First-principles data

Ba2AlNbO6 in Fm-3m by r2SCAN → mass per unit volume 6.422 g/cc, ⟨dNN⟩ 2.147 angstrom, a 7.976 angstrom, average nearest-neighbor distance at the 6-coordinate Al site 1.975 angstrom